YCuSe₂ (yttrium copper selenide) (C2/m, No. 12) by r²SCAN → total spin moment 0.00 μB per formula unit
Mn₂FeSn intermetallic (P4/mmm, No. 123) by r²SCAN → magnetic moment 0.00 μB/formula unit
MgHgSe2 (Pmn21) by r²SCAN → magnetic moment per formula unit 0.00 μB
CoNi₁₂Ag₃ intermetallic (P4/mmm, No. 123) by HSE12s (remark: doubtful: the cells may be in different spin or electronic states, so their differences needn't come from the stated change; another spin order may be lower) → magnetic moment per formula unit 11.54 μB
NaV₁₁S₂ (sodium vanadium sulfide) (P4/mmm, No. 123) by r²SCAN → total spin moment 0.00 μB per formula unit
SrPd₂Pt₃ intermetallic (P6/mmm, No. 191) by r²SCAN → magnetic moment 0.00 μB per formula unit
MnGaTe2I (P2/m) by HSE06 → magnetic moment per formula unit 0.00 μB
Mn₇As₃ (manganese arsenide) (C2/m, No. 12) by r2SCAN+rVV10 → magnetic moment 2.62 μB per formula unit